Calculated properties

When trigonal Cl6CrPbTl [#149] is calculated with r²SCAN+U+rVV10, the modulus of the chromium nuclear quadrupole coupling e²Qq/h is 0.093 MHz, the max. NQR freq. (Cr) is 0.047 MHz, the V_zz(Cl) is 10.4 ×10²¹ V/m², the Cl-site field-gradient asymmetry parameter is 0.82, the modulus of the chlorine nuclear quadrupole coupling e²Qq/h is 20.6 MHz and the max. NQR freq. (Cl) is 11.4 MHz.